First-principles data

Task: estimate the r2SCAN+rVV10 result for BaTeO2(SO4) (space group P21/c).
Answer: total spin moment per formula unit 0.00 μB

Task: estimate the DFT (r2SCAN) result for AcPt₃ (space group Pm-3m).
Answer: total spin moment per formula unit 0.00 μB

Task: estimate the DFT (r2SCAN) result for SrGa₃Sn (space group I4mm).
Answer: total spin moment per formula unit 0.00 μB

Task: estimate the r2SCAN+rVV10 result for FeAlSb (space group P3m1) (remark: the magnetic order is undecided).
Answer: total spin moment per formula unit 2.5 μB

Task: estimate the DFT (PBE) result for NbCoAs (space group Pnma).
Answer: total spin moment per formula unit 0.00 μB

Task: estimate the HSE06+D3 result for CaBi2Se2S2 (space group R-3m).
Answer: total spin moment per formula unit 0.00 μB

Q: What does DFT (r2SCAN) give for Pb₂MgF₆ (space group Aea2)?
A: The total spin moment per formula unit is 0.00 μB.

Q: What does r2SCAN+rVV10 give for Sc₂₉S₃₅ (space group R-3)?
A: The total spin moment per formula unit is 0.00 μB.